Li3MgBe2P3 [I4mm] was studied in AFQMC on cohesion (with the RPA's size correction), where its cohesive energy by AFQMC equals 3.37 eV per atom and its share of the cohesive energy that comes from correlation equals 38 %. Within r²SCAN with HSE06 band edges, a missing Bi atom in BiAlNi₂Ti₂ [I-42d] (growth conditions most conducive to defect formation) is found to have a formation energy with Fermi level at valence band top (charge +1) of 3.64 eV, a formation energy with Fermi level at valence band top (charge 0) of 4.10 eV and a formation energy with Fermi level at valence band top (charge -3) of 6.28 eV. Within r²SCAN, ZnCd₃Te₄ [I-42m] is found to have a band edge's slope at 300 K (valence edge at a fixed lattice) of 0.15 meV/K, a band edge's zero point shift (valence edge at a fixed lattice) of 20 meV and a band edge's shift at 300 K (valence edge at a fixed lattice) of 54 meV. Within r²SCAN, Al₃CoNb₃Ge₂ [P-62m] is found to have a resistivity times mean free path along worst axis of 47.6 ×10⁻¹⁶ Ω m². CoIrRuNb [Pmmm] was studied in r²SCAN, where its lowest optical phonon at the zone centre (negative if imaginary) equals 143.0 cm⁻¹. Within r²SCAN+rVV10, AlGa₄Sb₅ [R3m] (for T = 600 K) is found to have a lattice thermal conductivity within one 100 nm grain (a) of 6.2 W/(m K), a lattice thermal conductivity within one 100 nm grain (b) of 6.2 W/(m K) and a lattice thermal conductivity within one 100 nm grain (c) of 3.9 W/(m K). YLa₄S₅ [I4/m] was studied in r²SCAN, where its absorption of a small sphere in water (400 to 700 nm) equals 50 μm²/μm³ and its absorption of a small sphere in water (700 to 1350 nm) equals 8.7 μm²/μm³. Within r²SCAN, Ti₂W₃Si₂C₇ [R3m] (under 6 GPa) (remark: doubtful: the average over energy may be far from the value at the Fermi level itself, and can even change the other way) is found to have a density of states within about 0.4 eV of the Fermi level of 0.368 states/eV per atom. Sc3IrO6 [R-3] was studied in r²SCAN, where its cohesive energy with spin-orbit coupling equals 6.59 eV/atom. Ca2In2Ga [C2/m] was studied in r²SCAN, where its bulk modulus equals 43 GPa. Within r²SCAN, quaternary Heusler SnNiCoMn is found to have a unscreened plasma energy of free electrons of 5.83 eV, a lowest plasmon of 14.56 eV, a sunlight absorbed by an opaque piece of 48 %, a daylight through a 10 nm film of 33 % and a mean interband ε2 from 800 to 2500 nm of 3.9. Within r²SCAN, Ag₂Pt₂La₃Ge₄ [Immm] is found to have a permittivity at 633 nm (ε1) of 2.2 and a permittivity at 633 nm (ε2) of 13. Within r²SCAN, Fe₁₆U₆Si₇C [Fm-3m] is found to have a site moments (U) of -1.78 μB and a site moments (C) of 0.27 μB. TbFe(CN)₆·4H₂O [Cmcm] was studied in r²SCAN+rVV10, where its vibrational free energy (50 K) equals 163 meV/atom, its vibrational free energy (100 K) equals 162 meV/atom, its vibrational free energy (200 K) equals 153 meV/atom, its vibrational free energy (298 K) equals 139 meV/atom, its vibrational free energy (600 K) equals 67 meV/atom and its vibrational free energy (1000 K) equals -74 meV/atom. Within r²SCAN, ZnPd [C2/m] is found to have a mean Bader charge (Pd) of -0.44 e and a mean Bader charge (Zn) of 0.44 e. GaPt₉V₂ [P4/mmm] was studied in r²SCAN, where its log moment slope with log volume equals 1.45 and its hydrostatic bulk modulus equals 248 GPa.